First-principles data

a-O0.5714Al0.2857Mg0.1429, Hf_Al defect by HSE (remark: this method missed its lab check; a learned potential made the glass) => spread (1σ) across sites of the vertical defect level above E_v for charge 0 to +1 0.49 eV, spread (1σ) across sites of the vertical defect level above E_v for charge -1 to 0 0.31 eV
a-O0.6667Hf0.3333, Si_O defect by HSE (remark: this method missed its lab check; a learned potential made the glass) => spread (1σ) across sites of the vertical defect level above E_v for charge +1 to +2 0.32 eV, spread (1σ) across sites of the vertical defect level above E_v for charge +1 to 0 0.26 eV, spread (1σ) across sites of the vertical defect level above E_v for charge 0 to +1 0.24 eV, spread (1σ) across sites of the vertical defect level above E_v for charge 0 to -1 0.19 eV, spread (1σ) across sites of the vertical defect level above E_v for charge -1 to 0 0.63 eV, spread (1σ) across sites of the vertical defect level above E_v for charge -1 to -2 0.49 eV